{"formula": "LiNbTe3O12", "sg": "P2", "xc": "r²SCAN shifted to the HSE06 gap", "absorption threshold for vertical transitions at α = 1 μm⁻¹ [eV]": 4.21, "calculated blueshift of the absorption onset from the bandgap [eV]": 0.56, "absorption threshold for vertical transitions at α = 10 μm⁻¹ [eV]": 4.91, "optical absorption coefficient for vertical transitions at a wavelength of 589 nm [per μm]": 0.00, "photovoltaic efficiency limit of a 0.5 μm film from direct optical transitions [%]": 0.0}